Simulation summary

r²SCAN+U run on MnO₄Rb₂Sn (space group I4̄, no. 82) finished: Rb 4p PDOS per atom integrated over occupied states = 5.9, DOS-weighted average of E − E_VBM over occupied Rb 4p states = -10.79 eV, Mn 3d PDOS per atom integrated over occupied states = 5.2, DOS-weighted average of E − E_VBM over occupied Mn 3d states = -2.26 eV, Sn 5s PDOS per atom integrated over occupied states = 0.7, DOS-weighted average of E − E_VBM over occupied Sn 5s states = -6.85 eV
r2SCAN meta-GGA run on BaPd2Ag10 (space group Fmmm) finished: Ba 5p PDOS per atom integrated over occupied states = 6.0, band center ε_5p − EF of occupied Ba states = -13.75 eV, Pd 4d PDOS per atom integrated over occupied states = 9.5, band center ε_4d − EF of occupied Pd states = -2.33 eV, Ag 4d PDOS per atom integrated over occupied states = 9.9, band center ε_4d − EF of occupied Ag states = -4.71 eV
r2SCAN meta-GGA run on Bi₂NiY (space group P4/nmm, no. 129) finished: Bi 6p PDOS per atom integrated over occupied states = 3.5, band center ε_6p − EF of occupied Bi states = -3.11 eV
r2SCAN meta-GGA run on Rh₂Sn₂Sr (space group I4/mmm, no. 139) finished: Rh 4d PDOS per atom integrated over occupied states = 8.5, band center ε_4d − EF of occupied Rh states = -2.51 eV, Sn 5s PDOS per atom integrated over occupied states = 1.5, band center ε_5s − EF of occupied Sn states = -7.88 eV, Sn 5p PDOS per atom integrated over occupied states = 2.9, band center ε_5p − EF of occupied Sn states = -3.06 eV
r2SCAN meta-GGA run on Al₁₂Cu₇Sr₂ (space group P3̄, no. 147) finished: Cu 3d PDOS per atom integrated over occupied states = 9.7, band center ε_3d − EF of occupied Cu states = -3.87 eV, Al 3p PDOS per atom integrated over occupied states = 2.4, band center ε_3p − EF of occupied Al states = -3.44 eV
r2SCAN meta-GGA run on Ag₈Al₄Ga (space group Amm2, no. 38) finished: Ag 4d PDOS per atom integrated over occupied states = 9.8, band center ε_4d − EF of occupied Ag states = -5.43 eV, Ga 4s PDOS per atom integrated over occupied states = 1.3, band center ε_4s − EF of occupied Ga states = -5.82 eV, Ga 4p PDOS per atom integrated over occupied states = 2.2, band center ε_4p − EF of occupied Ga states = -3.89 eV
r2SCAN meta-GGA run on Al₄PtRhSc₂ (space group Amm2, no. 38) finished: Sc 3d PDOS per atom integrated over occupied states = 1.8, band center ε_3d − EF of occupied Sc states = -2.04 eV, Rh 4d PDOS per atom integrated over occupied states = 8.5, band center ε_4d − EF of occupied Rh states = -2.90 eV, Pt 5d PDOS per atom integrated over occupied states = 9.0, band center ε_5d − EF of occupied Pt states = -4.31 eV
r²SCAN+rVV10 run on C₇H₇BN₂O (space group P2₁/c, no. 14) finished: C 2p PDOS per atom integrated over occupied states = 2.9, DOS-weighted average of E − E_VBM over occupied C 2p states = -4.92 eV, H 1s PDOS per atom integrated over occupied states = 0.6, DOS-weighted average of E − E_VBM over occupied H 1s states = -6.47 eV, B 2p PDOS per atom integrated over occupied states = 1.5, DOS-weighted average of E − E_VBM over occupied B 2p states = -5.08 eV